Simulation summary

When Sc3Ru2IrAl3 (P-62m) is calculated with r²SCAN (remark: metallic, and in good metals electrons carry most of the heat), the bulk over shear modulus is 4.34, the longitudinal sound speed is 5.19 km/s, the transverse sound speed is 2.18 km/s, the mean sound speed is 2.46 km/s, the Debye temperature is 286 K and the minimum lattice thermal conductivity is 0.81 W/(m K).

We ran r²SCAN+U on CoGaTeO6 (P42nm) and found that its bulk over shear modulus is 1.83, its longitudinal sound speed is 7.79 km/s, its transverse sound speed is 4.38 km/s, its mean sound speed is 4.87 km/s, its Debye temperature is 674 K and its minimum lattice thermal conductivity is 2.0 W/(m K).